compound; space group; case; theory; remark; effective mass of electrons [m_0]
CdI3; C2, #5; -; PBEsol; doubtful; 0.68
SrAlB3O6F2; P2_1/c, #14; -; r²SCAN; -; 0.59
K2NaPmBr6; P2_1/c, #14; -; r2SCAN+rVV10; -; 9.30
FrEuMo2O8; P-3m1; -; r2SCAN+U; -; 10.00
Cs2RbAs2Cl9; P-3m1, #164; -; r2SCAN+rVV10; -; 0.58
NaBa2Sr2B3N6; Fmmm, #69; using the NaSr2Pb2B3N6 cell parameters; revTPSS; -; 0.38
NaLi2O3; R32, #155; -; r2SCAN+D3(BJ)-ATM; -; 0.69
Y2O2Te; I4/mmm; -1% biaxial strain in the (110) plane; optB88-vdW; doubtful; 2.09